Q: What does r2SCAN give for a (1 1 0)-oriented alpha-Rh2As surface (Rh2As termination above Rh2As)?
A: The surface relaxation Δz of the outer As atoms (relative to the slab center, outward positive) is 0.00 Å and the surface relaxation Δz of the outer Rh atoms (relative to the slab center, outward positive) is -0.08 Å.

Q: What does r2SCAN give for the (100) surface of RhIn2 (P4/mmm) (ending in half a plane of In over RhIn)?
A: The surface relaxation Δz of the outer In atoms (relative to the slab center, outward positive) is -0.09 Å.